DFT results

* monoclinic Li2U4W4O25 [C2/c, #15]: r²SCAN field gradient Vzz (Li) -0.132 ×10²¹ V/m², field gradient's asymmetry (Li) 0.95, quadrupole coupling size (Li) 0.127 MHz, highest NQR line (Li) 0.073 MHz
* orthorhombic ordered Ba0.5Ca0.5Au [Amm2, #38]: r²SCAN field gradient Vzz (Ba) 0.21 ×10²¹ V/m², quadrupole coupling size (Ba) 1.21 MHz, highest NQR line (Ba) 0.628 MHz, field gradient Vzz (Ca) 1.15 ×10²¹ V/m², field gradient's asymmetry (Ca) 0.26
* orthorhombic Y3O2N [Pnma, #62]: r²SCAN field gradient Vzz (N) -0.11 ×10²¹ V/m², field gradient's asymmetry (N) 0.60, quadrupole coupling size (N) 0.052 MHz, highest NQR line (N) 0.047 MHz
* Zr4CuInC2 [P-6m2]: r²SCAN field gradient Vzz (Cu) -1.84 ×10²¹ V/m², field gradient's asymmetry (Cu) 0.00, quadrupole coupling size (Cu) 9.81 MHz, highest NQR line (Cu) 4.90 MHz, field gradient Vzz (In) -25.7 ×10²¹ V/m², field gradient's asymmetry (In) 0.00
* orthorhombic Ca3AtCl5 [Cmmm, #65]: r²SCAN+rVV10 field gradient Vzz (At) 34.6 ×10²¹ V/m², field gradient's asymmetry (At) 0.64
* YRh3Cu2 [P6/mmm]: r²SCAN field gradient Vzz (Y) 2.66 ×10²¹ V/m², field gradient's asymmetry (Y) 0.00, field gradient Vzz (Rh) -3.23 ×10²¹ V/m², field gradient's asymmetry (Rh) 0.48, field gradient Vzz (Cu) -3.45 ×10²¹ V/m², field gradient's asymmetry (Cu) 0.00
* hexagonal YHfNi2As2 [P6_3/mmc, #194]: r²SCAN field gradient Vzz (Ni) -0.59 ×10²¹ V/m², field gradient's asymmetry (Ni) 0.00, quadrupole coupling size (Ni) 2.31 MHz, highest NQR line (Ni) 1.15 MHz, field gradient Vzz (As) -1.43 ×10²¹ V/m², field gradient's asymmetry (As) 0.00
* Ca2Rh3PdGe4 [P-4m2]: r²SCAN field gradient Vzz (Ca) 1.09 ×10²¹ V/m², field gradient's asymmetry (Ca) 0.21, quadrupole coupling size (Ca) 1.07 MHz, highest NQR line (Ca) 0.229 MHz, field gradient Vzz (Pd) 4.65 ×10²¹ V/m², field gradient's asymmetry (Pd) 0.00